First-principles data

crystal	symmetry	functional	unit-cell volume [Å³]	number of formula units Z
BAl₃P₂As₂	Cmm2, #35	PBEsol	306.4	2